{"formula": "TaPd₂Ag", "sg": "P4/mmm", "xc": "DFT (r2SCAN)", "conventional cell volume [Å³]": 64.52, "number of atoms in the cell": 4}